crystal; space group; system; method; median mean free path Λ of thermal energy carriers [nm]; median v_g of heat-carrying phonons [km s⁻¹]; median lifetime of the phonons responsible for heat conduction [ps]
SrGa2P2; P63/mmc, hexagonal; at 600 K; r2SCAN; 22; 2.8; 9.1
BaGd2Sc2O7; P42/mnm, tetragonal; at 600 K; r2SCAN; 23; 2.9; 7.4
WTeSe; P-3m1, trigonal; at 300 K; r²SCAN+rVV10; 120; 2.3; 48
ZnGa2TeSe3; P1, triclinic; at 600 K; r²SCAN+rVV10; 45; 2.1; 20